Computed values

chalcopyrite copper gallium telluride; r2SCAN+rVV10; unit cell volume 430.6 Å³; number of formula units Z 4; volume per atom 26.91 Å³
Fe2GaY2 (space group No. 10); HSE06 hybrid DFT; unit cell volume 96.08 Å³; number of atoms in the cell 5; volume per atom 19.22 Å³
Cs2HgRb2Sb2 (space group No. 166); DFT-LDA; cell volume V (hexagonal axes) 974.4 Å³; number of atoms in the cell 21; volume per atom 46.40 Å³
PtTa7 (space group No. 139); HSE06 hybrid DFT; unit cell volume 280.1 Å³; number of atoms in the cell 16; volume per atom 17.50 Å³
As4SiSnZn2 (space group No. 82); DFT (PBEsol); unit cell volume 370.8 Å³; number of atoms in the cell 16
AgAl4In2Li5Se12 (space group No. 82); r2SCAN meta-GGA; volume of the conventional unit cell 1176 Å³; number of atoms in the cell 48
FeRh2Tm (space group No. 225); r2SCAN meta-GGA; volume of the unit cell (Z = 4) 255.0 Å³; volume per atom 15.94 Å³
GeS2Sc2Te2 (space group No. 119); DFT (PBEsol); unit cell volume 339.9 Å³; number of formula units Z 2; volume per atom 24.28 Å³
Nb3W (space group No. 71); PET-OMat-S (machine-learned potential); cell volume V 141.5 Å³; number of formula units Z 2
Co2GaY2 (space group No. 71); HSE06 hybrid DFT; volume of the conventional unit cell 182.1 Å³; number of formula units Z 2
Co2Pd (space group No. 194); DFT (PBE); cell volume 76.97 Å³; number of formula units Z 2
Ge2NiO6Zn (space group No. 146); r2SCAN+U; volume of the unit cell (hexagonal axes) 292.5 Å³; number of atoms in the cell 30
Cd3S2Te (space group P3m1); DFT (PBEsol); cell volume V 165.7 Å³; number of atoms in the cell 6; volume per atom 27.62 Å³
MnNiS2 (space group No. 8); HSE06 hybrid DFT; volume of the conventional unit cell (8 atoms) 148.0 Å³
AlGaMgO4 (space group No. 160); SevenNet-l3i5+D3(BJ) (machine-learned potential); unit cell volume (hexagonal axes, 21 atoms) 218.2 Å³; volume per atom 10.39 Å³
wakefieldite (yttrium orthovanadate); DFT (PBEsol); unit cell volume (Z = 4) 315.6 Å³; volume per atom 13.15 Å³
CuRh2Zn (space group No. 119); HISS; unit cell volume 106.1 Å³; number of atoms in the cell 8; volume per atom 13.26 Å³
Ni4SSe6Te (space group No. 8); r2SCAN+D3(BJ); volume of the unit cell 435.1 Å³; number of formula units Z 2; volume per atom 18.13 Å³
CaCu5 (space group No. 191); PET-OMAD-S (machine-learned potential); cell volume V (Z = 1) 86.90 Å³
tetragonal CsPb2Br5 (space group I4/mcm); DFT (PBE); conventional cell volume 1190 Å³; number of formula units Z 4
S8TiZr3 (space group No. 25); DFT (PBEsol); volume of the conventional unit cell 276.4 Å³; number of atoms in the cell 12
B2 CdGd; DFT (PBEsol); unit cell volume 51.21 Å³; number of atoms in the cell 2
Cd2Mg2O7Zn3 (space group No. 160); SevenNet-0+D3(BJ) (machine-learned potential); volume of the conventional unit cell (hexagonal axes, 42 atoms) 557.9 Å³
Cs2Te3 (space group No. 36); PET-OMAD-S (machine-learned potential); cell volume (Z = 4) 846.5 Å³; volume per atom 42.32 Å³
Cd2S3TeZn2 (space group No. 160); DFT (PBEsol); cell volume V (hexagonal axes) 572.9 Å³; number of formula units Z 3; volume per atom 23.87 Å³
AsGa2InN2 (space group No. 156); PW91; unit cell volume 101.4 Å³; number of atoms in the cell 6; volume per atom 16.91 Å³
Ag2I4Po (space group No. 87); r2SCAN+rVV10; cell volume V 498.5 Å³; number of formula units Z 2
Ga3La2PdRh2 (space group No. 38); DFT (PBEsol); unit cell volume (Z = 2) 320.9 Å³
Al8Mn4Zr (space group No. 139); r2SCAN meta-GGA; unit cell volume (26 atoms) 387.9 Å³
CdHg2Se5Zn2 (space group No. 119); rVV10; cell volume V 554.6 Å³; number of atoms in the cell 20
Hf5Ru4Co (space group P4/mmm); r2SCAN meta-GGA; conventional cell volume (10 atoms) 165.6 Å³; volume per atom 16.56 Å³
Y3C (space group R-3c); r2SCAN meta-GGA; unit-cell volume (hexagonal axes) 603.8 Å³; number of formula units Z 6